fcc copper | rev-vdW-DF2 | cell volume V: 48.12 Å³ | number of atoms in the cell: 4
K₂GeSeS₂ (C2/m) | r2SCAN+rVV10 | cell volume V: 682.8 Å³ | number of formula units Z: 4
SrRhZnAl₂ (I4mm) | optB88-vdW | cell volume V: 202.6 Å³ | number of formula units Z: 2 | volume per atom: 20.26 Å³
TiNb₅N₆ (Cmmm) | SevenNet-0 (machine-learned potential) | cell volume V: 264.8 Å³ | number of atoms in the cell: 24
Ba₃ZnMoO₇ (Cmcm) | r2SCAN | cell volume V (48 atoms): 709.9 Å³ | volume per atom: 14.79 Å³
MnFeAl (I4mm) | SevenNet-l3i5 (machine-learned potential) (remark: doubtful: it relaxed to a cell whose proportions differ from the given one's by over 8%) | cell volume V: 72.78 Å³ | number of formula units Z: 2
CaHg₃Cd₃O₆(OH)Cl (Cm) | r2SCAN+rVV10 | cell volume V (Z = 2): 496.6 Å³ | volume per atom: 15.52 Å³
HfZr₂GeO₈ (P2/m) | HSE06 | cell volume V (Z = 1): 141.7 Å³
CeCo3B2 (P6/mmm) | PET-OMat-S (machine-learned potential) | cell volume V (6 atoms): 66.36 Å³ | volume per atom: 11.06 Å³
ordered CoAs₀.₇₅P₂.₂₅ (R3) | r2SCAN | cell volume V (hexagonal axes, 48 atoms): 717.6 Å³
CsRb₅BaBi₄Zr₄O₁₈ (P2/m) | r2SCAN | cell volume V: 1189 Å³ | number of atoms in the cell: 66
rock-salt cadmium(II) sulfide | PBEsol | cell volume V (Z = 4): 157.9 Å³
HfZrAg (P4/nmm) | r2SCAN | cell volume V (6 atoms): 124.8 Å³
Nb₃BP (Cmcm) | r2SCAN | cell volume V: 291.6 Å³ | number of formula units Z: 4
Ti₂Ru₂Co₂ZnAl (P-4m2) | PBEsol | cell volume V (Z = 1): 102.3 Å³
L12 TiCo₃ (Pm-3m) | PBEsol | cell volume V: 44.46 Å³ | number of formula units Z: 1 | volume per atom: 11.11 Å³